DFT results

compound, space group, case, observed, theory, result
hexagonal As2 Li1 Pd2 Y1, No. 194, -, -, GGA-PBEsol, logarithmic mean energy of the phonons that couple 10.8 meV; London penetration depth without defects 55 nm; coherence length without defects 242 nm; spread of the superconducting gap over the Fermi surface 57 %; product of λ and the phonons' mean square energy 127 meV²
tetragonal nickel(II) chromite, -, "double counting: following, kelvin: 600", "NiCr2O4 (spinel, Fd-3m): optical gap 1.8 eV (ceramic, 298 K, UV-Vis absorption)", "PBEsol+DMFT at 600 K, paramagnetic", gap of the paramagnet by DMFT 2.5 eV; paramagnet's largest lasting local moment along one axis by DMFT 2.9 μB; largest instantaneous local moment along one axis by DMFT 3.06 μB